Computed values

- Ba2GaTiTe5 (Cmc21): r²SCAN+rVV10 stiffness matrix element C44 12.6 GPa, stiffness matrix element C55 31.9 GPa, stiffness matrix element C66 22.0 GPa
- NaRhZrO4 (Imma), O vacancy, Wyckoff site 8h, x = 0, y = 0.05, z = 0.25: HSE06 (+/0) charge transition level above the VBM 0.41 eV, donor ionization energy (+/0) 2.67 eV, acceptor ionization energy (0/-) 1.69 eV, (0/-) charge transition level below the CBM 1.39 eV, (-/2-) charge transition level above the VBM 2.54 eV, (-/2-) charge transition level below the CBM 0.54 eV